formula	symmetry	theory	result
C12H17ClN2OS	P-1	r2SCAN+rVV10 shifted to the HSE06 gap	static index of refraction (electronic only) 1.75; ε_inf 3.07; n(589 nm) 1.79; optical anisotropy Δn in the long-wavelength limit 0.199; double refraction for 589 nm light 0.227; V_d 27
Ba2InAsTe5	Cmc21	r2SCAN shifted to the HSE06 gap+SOC	static index of refraction (electronic only) 3.22; ε_inf 10.4; n(589 nm) 3.95; optical anisotropy Δn in the long-wavelength limit 0.597; double refraction for 589 nm light 1.125; direct absorption edge (α = 1 μm⁻¹) 1.47 eV
C4H6Ag2F6O7S2	P-1	r2SCAN+rVV10 shifted to the HSE06 gap	static index of refraction (electronic only) 1.59; ε_inf 2.52; n(589 nm) 1.60; optical anisotropy Δn in the long-wavelength limit 0.036; double refraction for 589 nm light 0.037; V_d 64
Rb2PbUTe4 (rubidium lead uranium telluride)	P2/m	r2SCAN+rVV10 shifted to the HSE06 gap	static index of refraction (electronic only) 2.61; ε_inf 6.84; n(589 nm) 3.12; optical anisotropy Δn in the long-wavelength limit 0.298; double refraction for 589 nm light 0.766; direct absorption edge (α = 1 μm⁻¹) 1.94 eV
KBBr3	P21/c	r2SCAN+rVV10 shifted to the HSE06 gap	static index of refraction (electronic only) 1.80; ε_inf 3.26; n(589 nm) 1.84; optical anisotropy Δn in the long-wavelength limit 0.066; double refraction for 589 nm light 0.072; V_d 37
Gd2H2Br3Cl	P3m1	r2SCAN+rVV10 shifted to the HSE06 gap	static index of refraction (electronic only) 2.01; ε_inf 4.02; n(589 nm) 2.05; optical anisotropy Δn in the long-wavelength limit 0.077; double refraction for 589 nm light 0.086; V_d 32
NiNpMoO6	P-31c	r2SCAN+U shifted to the HSE06 gap	static index of refraction (electronic only) 2.80; ε_inf 7.83; n(589 nm) 3.06; optical anisotropy Δn in the long-wavelength limit 0.064; double refraction for 589 nm light 0.456; direct absorption edge (α = 1 μm⁻¹) 1.33 eV
Sr2TaN3 (strontium tantalum nitride)	Cmcm	r2SCAN shifted to the HSE06 gap	static index of refraction (electronic only) 2.46; ε_inf 6.05; n(589 nm) 2.66; optical anisotropy Δn in the long-wavelength limit 0.130; double refraction for 589 nm light 0.295; direct absorption edge (α = 1 μm⁻¹) 1.98 eV
RbTlSnF6 (rubidium thallium tin fluoride)	P-31c	r2SCAN shifted to the HSE06 gap	static index of refraction (electronic only) 1.56; ε_inf 2.43; n(589 nm) 1.58; optical anisotropy Δn in the long-wavelength limit 0.006; double refraction for 589 nm light 0.012; V_d 39
K4Cu3(HAsO4)2(AsO4)2	P21/c	r2SCAN shifted to the HSE06 gap	static index of refraction (electronic only) 1.69; ε_inf 2.85; n(589 nm) 1.71; optical anisotropy Δn in the long-wavelength limit 0.042; double refraction for 589 nm light 0.049; V_d 34
K2LiAgSe2	Ibam	r2SCAN+rVV10 shifted to the HSE06 gap	static index of refraction (electronic only) 2.17; ε_inf 4.69; n(589 nm) 2.32; optical anisotropy Δn in the long-wavelength limit 0.013; double refraction for 589 nm light 0.031; direct absorption edge (α = 1 μm⁻¹) 2.46 eV
Ti2PdPtGe2 (titanium palladium platinum germanide)	Pm	r2SCAN shifted to the HSE06 gap	static index of refraction (electronic only) 4.21; ε_inf 17.7; n(589 nm) 6.46; optical anisotropy Δn in the long-wavelength limit 0.004; double refraction for 589 nm light 0.037; direct absorption edge (α = 1 μm⁻¹) 1.82 eV
GaCr3Se5 (gallium chromium selenide)	C2/m	r2SCAN shifted to the HSE06 gap	static index of refraction (electronic only) 3.39; ε_inf 11.5; n(589 nm) 3.66; optical anisotropy Δn in the long-wavelength limit 0.243; double refraction for 589 nm light 0.452; direct absorption edge (α = 1 μm⁻¹) 1.15 eV
Li4SnO4 (lithium tin oxide)	Cmcm	r2SCAN shifted to the HSE06 gap	static index of refraction (electronic only) 1.74; ε_inf 3.03; n(589 nm) 1.77; optical anisotropy Δn in the long-wavelength limit 0.049; double refraction for 589 nm light 0.051; V_d 33
K2CaZrSe4	P2/m	r2SCAN+rVV10 shifted to the HSE06 gap	static index of refraction (electronic only) 2.44; ε_inf 5.93; n(589 nm) 2.70; optical anisotropy Δn in the long-wavelength limit 0.221; double refraction for 589 nm light 0.356; direct absorption edge (α = 1 μm⁻¹) 1.74 eV
Rb2CrF6 (rubidium chromium fluoride)	Fm-3m	r2SCAN+U shifted to the HSE06 gap	static index of refraction (electronic only) 1.51; ε_inf 2.27; n(589 nm) 1.52; V_d 43; direct absorption edge (α = 1 μm⁻¹) 3.39 eV; computed absorption onset energy minus bandgap 0.04 eV
ZnTc2O8	P-3m1	r2SCAN+rVV10 shifted to the HSE06 gap	static index of refraction (electronic only) 2.07; ε_inf 4.29; n(589 nm) 2.14; optical anisotropy Δn in the long-wavelength limit 0.004; double refraction for 589 nm light 0.002; V_d 20
BiCu2AlSe4 (bismuth copper aluminum selenide)	I-42m	r2SCAN+rVV10 shifted to the HSE06 gap	static index of refraction (electronic only) 2.97; ε_inf 8.82; n(589 nm) 3.56; optical anisotropy Δn in the long-wavelength limit 0.197; double refraction for 589 nm light 0.494; direct absorption edge (α = 1 μm⁻¹) 1.71 eV
SrPrCuSe2S	Cmcm	r2SCAN shifted to the HSE06 gap	static index of refraction (electronic only) 2.55; ε_inf 6.52; n(589 nm) 2.78; optical anisotropy Δn in the long-wavelength limit 0.077; double refraction for 589 nm light 0.076; direct absorption edge (α = 1 μm⁻¹) 2.44 eV
C18H24CuN12O10V2	P-1	r2SCAN+rVV10 shifted to the HSE06 gap	static index of refraction (electronic only) 1.70; ε_inf 2.89; n(589 nm) 1.73; optical anisotropy Δn in the long-wavelength limit 0.050; double refraction for 589 nm light 0.055; V_d 41
RbH2PO3Se	Cm	r2SCAN shifted to the HSE06 gap	static index of refraction (electronic only) 1.72; ε_inf 2.95; n(589 nm) 1.74; optical anisotropy Δn in the long-wavelength limit 0.155; double refraction for 589 nm light 0.168; V_d 38
La2Si3O9	C2/m	r2SCAN shifted to the HSE06 gap	static index of refraction (electronic only) 1.85; ε_inf 3.43; n(589 nm) 1.87; optical anisotropy Δn in the long-wavelength limit 0.054; double refraction for 589 nm light 0.057; V_d 61
Rb2NaInCl6 (rubidium sodium indium chloride)	Fm-3m	r2SCAN+rVV10 shifted to the HSE06 gap	static index of refraction (electronic only) 1.67; ε_inf 2.80; n(589 nm) 1.70; V_d 42; direct absorption edge (α = 1 μm⁻¹) 5.08 eV; computed absorption onset energy minus bandgap 0.44 eV
Rb2TcF6 (rubidium technetium fluoride)	P-3m1	r2SCAN shifted to the HSE06 gap	static index of refraction (electronic only) 1.54; ε_inf 2.38; n(589 nm) 1.56; optical anisotropy Δn in the long-wavelength limit 0.023; double refraction for 589 nm light 0.024; V_d 63